Calculated properties

| formula | symmetry | functional | remark | result |
|---|---|---|---|---|
| vacancy-ordered double perovskite Rb2SnBr6 | Fm-3m | PET-OMat-S+D3(BJ) (machine-learned potential) | - | unit cell volume 1227 Å³; number of atoms in the cell 36 |
| tetragonal sodium lutetium sulfide (NaLuS2) | I41/amd | DFT-r2SCAN | - | volume of the conventional unit cell 337.4 Å³; number of formula units Z 4; volume per atom 21.09 Å³ |
| monoclinic Ca2LaInS4 | P2/m | MACE-MPA-0+D3(BJ) (machine-learned potential) | - | cell volume (8 atoms) 195.4 Å³ |
| KSbSe2 | C2/c | DFT-r2SCAN | - | cell volume (Z = 4) 536.8 Å³ |
| tetragonal Rb2(O2)2Cl | P42/mnm | r2SCAN+rVV10 | - | unit cell volume 317.7 Å³; number of atoms in the cell 14; volume per atom 22.69 Å³ |
| rhombohedral Cd2SSe | R-3m | DFT-r2SCAN | - | unit cell volume (hexagonal axes) 260.1 Å³; number of formula units Z 3 |
| monoclinic MgZn3Ge4O12 | C2 | rigid-ion Morse (force field) | - | cell volume V 516.6 Å³; number of formula units Z 2; volume per atom 12.91 Å³ |
| Sr2Si3O8 | P21/c | DFT-r2SCAN | - | cell volume V 738.4 Å³; number of atoms in the cell 52 |
| orthorhombic Ag4InSn2Sb | Pmm2 | PET-OMat-S (machine-learned potential) | doubtful: it relaxed to a cell whose proportions differ from the given one's by over 8% | conventional cell volume 180.6 Å³; number of atoms in the cell 8 |
| trigonal Cd2PtSSe2 | P-3m1 | DFT (LDA) | - | cell volume V 116.3 Å³; number of formula units Z 1; volume per atom 19.38 Å³ |
| tetragonal LaRu2Si2 | I4/mmm | DFT-r2SCAN | - | unit cell volume 178.8 Å³; number of atoms in the cell 10 |
| monoclinic Pd6SbAs2 | C2/m | DFT-r2SCAN | - | cell volume (Z = 2) 295.6 Å³; volume per atom 16.42 Å³ |
| tetragonal silicon phosphide (SiP) | I4/m | DFT-r2SCAN | - | unit cell volume (32 atoms) 679.7 Å³ |
| Ba2TiSnO6 | Fm-3m | r2SCAN+SOC | - | unit cell volume 536.1 Å³; number of formula units Z 4; volume per atom 13.40 Å³ |
| rhombohedral InAlAsSb | R3m | PET-OMat-S (machine-learned potential) | - | volume of the unit cell (hexagonal axes) 356.8 Å³; number of formula units Z 3 |
| cubic SrCaZnGa | F-43m | DFT (LDA) | - | unit cell volume (16 atoms) 394.4 Å³; volume per atom 24.65 Å³ |
| tetragonal MgBe3Te4 | P-4m2 | r2SCAN+rVV10 | - | unit-cell volume 199.8 Å³; number of atoms in the cell 8 |
| tetragonal Y2ZrPd5Al2 | P4/mbm | DFT-r2SCAN | - | unit cell volume 367.2 Å³; number of formula units Z 2 |
| orthorhombic MgSnGe4O6 | Pmm2 | r2SCAN+rVV10 | - | unit cell volume 178.4 Å³; number of formula units Z 1 |
| rhombohedral LiCrSe2 | R-3m | DFT-r2SCAN | - | unit cell volume (hexagonal axes, 12 atoms) 221.6 Å³ |
| monoclinic Bi2TaNbO8 | C2 | DFT-r2SCAN | - | volume of the conventional unit cell 315.6 Å³; number of formula units Z 2 |
| LaYTaNbO8 | C2 | DFT-PBEsol | - | unit-cell volume (24 atoms) 307.2 Å³ |
| Rb2Lu2Ti3O10 | Pbca | DFT-r2SCAN | - | cell volume 885.4 Å³; number of atoms in the cell 68 |
| orthorhombic Hg4SSe2Te | Cmmm | SevenNet-l3i5 (machine-learned potential) | - | unit cell volume 398.0 Å³; number of atoms in the cell 16 |
| D022 tantalum trialuminide | - | PET-MAD-S 1.6 (machine-learned potential) | - | volume of the conventional unit cell 124.9 Å³; number of formula units Z 2 |
| tetragonal Al2Se2Te | I41md | B1WC | - | unit cell volume (20 atoms) 555.0 Å³ |
| triclinic Ba8Cu3(HAsO4)(AsO4)6(SO4) | P1 | r2SCAN+U | - | volume of the unit cell 896.0 Å³; number of atoms in the cell 52; volume per atom 17.23 Å³ |
| Cd2GeSiAs4 | I-4 | r2SCAN+rVV10 | - | conventional cell volume 388.6 Å³; number of formula units Z 2; volume per atom 24.29 Å³ |
| orthorhombic Sr2Au2Bi | Cmmm | DFT-HSE06 | - | cell volume V 286.9 Å³; number of formula units Z 2; volume per atom 28.69 Å³ |
| Heusler MnIr2Al | Fm-3m | HISS | - | unit-cell volume 219.5 Å³; number of atoms in the cell 16 |
| AlB2-type CrB2 | P6/mmm | DFT-HSE06 | - | unit cell volume 23.79 Å³; number of atoms in the cell 3 |
| stannite Cu2HgSiTe4 | - | DFT-r2SCAN | - | unit cell volume (Z = 2) 447.5 Å³ |